We ran PBEsol on KNa2CrO4 (space group I-42m) and found that its unit cell volume (Z = 2) is 236.4 Å³ and its volume per atom is 14.78 Å³.

We ran PBEsol on MnFe2PtNi12 (space group R-3m) and found that its unit cell volume (hexagonal axes) is 525.7 Å³ and its number of atoms in the cell is 48.

When cubic PbSrRu₂O₆ (space group No. 225) is calculated with PBEsol, the unit cell volume is 481.5 Å³, the number of atoms in the cell is 40 and the volume per atom is 12.04 Å³.

When rhombohedral NbRu₃ (space group No. 166) is calculated with PBEsol, the unit cell volume (hexagonal axes) is 171.4 Å³ and the number of atoms in the cell is 12.